{"compound": "LuGaO3", "space_group": "R3c", "method": "HSE06", "volume of the conventional unit cell (hexagonal axes, Z = 6) [Å³]": 336.6}
{"compound": "L10 PtCo", "space_group": "P4/mmm", "method": "PBE", "volume of the conventional unit cell [Å³]": 27.08, "number of formula units Z": 1}